Computed values

Compound  Symmetry  Functional  Result
AgHg$_2$LuS$_2$Se$_2$  Cm  DFT-PBEsol  unit-cell volume 419.4 Å³; number of atoms in the cell 16; volume per atom 26.21 Å³
FNbO$_3$Rb$_2$  I4mm  r2SCAN+D3(BJ)  volume of the unit cell (Z = 2) 228.6 Å³
WAu5  Cmmm  optB86b-vdW  unit cell volume (12 atoms) 206.6 Å³; volume per atom 17.21 Å³
Cs$_2$MgP$_2$Sn  P-4m2  DFT-r2SCAN  volume of the unit cell 262.0 Å³; number of formula units Z 1